orthorhombic MgTiPt4Ga2 [Amm2, No. 38] by PBEsol+DMFT => maximum PM-phase persistent d-shell moment 0.235 μ_B, largest equal-time local magnetic moment of any d shell 1.574 μ_B, quasiparticle mass enhancement 1.132
trigonal ordered In0.5Al0.5As0.25Sb0.75 [P3m1, No. 156] by B1WC => calculated smallest valence-to-conduction band gap at the same k-point 0.452 eV
rhombohedral Ho6WO12 [R-3, No. 148] by hybrid DFT (HSE06) (remark: 4f levels left out) => calculated E_g^dir 4.51 eV, calculated fundamental gap including spin–orbit effects 4.33 eV
monoclinic Y2Rh2In [C2/c, No. 15] by DFT (r2SCAN) => DOS at the Fermi level 0.60 per eV per atom